First-principles data

Calculations on CuPS$_3$ [C222] with HSEsol yield a magnetic moment of 0.00 μB/formula unit. Calculations on MnCoPtCu [Pmmm] with PBEsol (remark: doubtful; another spin order may be lower) yield a magnetic moment of 4.87 μB/formula unit.